Computed values

Crystal	Space group	Functional	Result
CaAg₄Al₈	I4/mmm	r2SCAN	N_3d(EF) of Ca in states/(eV·Ca atom) 0.30; N_4d(EF) of Ag in states/(eV·Ag atom) 0.055; N_3p(EF) of Al in states/(eV·Al atom) 0.20
Y₆Ir₅Cu	Immm	r2SCAN	N_4d(EF) of Y in states/(eV·Y atom) 0.33; N_5d(EF) of Ir in states/(eV·Ir atom) 0.34; N_3d(EF) of Cu in states/(eV·Cu atom) 0.11
V₅W₅Si₆	Amm2	r2SCAN	N_3d(EF) of V in states/(eV·V atom) 1.07; N_5d(EF) of W in states/(eV·W atom) 0.81; N_3p(EF) of Si in states/(eV·Si atom) 0.085
KRh₂As₂	I4/mmm	r2SCAN	N_4d(EF) of Rh in states/(eV·Rh atom) 0.34; N_4s(EF) of As in states/(eV·As atom) 0.006; N_4p(EF) of As in states/(eV·As atom) 0.32
Sc₃Ir₄Ga	Pmmm	r2SCAN	N_3d(EF) of Sc in states/(eV·Sc atom) 0.042; N_5d(EF) of Ir in states/(eV·Ir atom) 0.17; N_4s(EF) of Ga in states/(eV·Ga atom) 0.019; N_4p(EF) of Ga in states/(eV·Ga atom) 0.042
PtZnSb	F4̄3m	r2SCAN	N_5d(EF) of Pt in states/(eV·Pt atom) 0.21; N_3d(EF) of Zn in states/(eV·Zn atom) 0.012; N_5s(EF) of Sb in states/(eV·Sb atom) 0.027; N_5p(EF) of Sb in states/(eV·Sb atom) 0.51
La₂Au₂SnGe	P3m1	r2SCAN	N_4p(EF) of Ge in states/(eV·Ge atom) 0.070
V2CrFe	P4/mmm	r2SCAN	N_3d(EF) of V in states/(eV·V atom) 0.52; N_3d(EF) of Cr in states/(eV·Cr atom) 0.22; N_3d(EF) of Fe in states/(eV·Fe atom) 0.22
CuAu₄Si	P4/mmm	r2SCAN	N_3d(EF) of Cu in states/(eV·Cu atom) 0.13; N_5d(EF) of Au in states/(eV·Au atom) 0.13; N_3p(EF) of Si in states/(eV·Si atom) 0.55
YRh2Ga2	P4/nmm	r2SCAN	N_4d(EF) of Y in states/(eV·Y atom) 0.59; N_4d(EF) of Rh in states/(eV·Rh atom) 0.36; N_4s(EF) of Ga in states/(eV·Ga atom) 0.044; N_4p(EF) of Ga in states/(eV·Ga atom) 0.38
Sc₃HfCo₈	R3m	r2SCAN	N_3d(EF) of Sc in states/(eV·Sc atom) 0.47; N_5d(EF) of Hf in states/(eV·Hf atom) 0.65; N_3d(EF) of Co in states/(eV·Co atom) 0.98
Mg₉Ag₁₁In₄	Cmmm	r2SCAN	N_4d(EF) of Ag in states/(eV·Ag atom) 0.028; N_5s(EF) of In in states/(eV·In atom) 0.083; N_5p(EF) of In in states/(eV·In atom) 0.35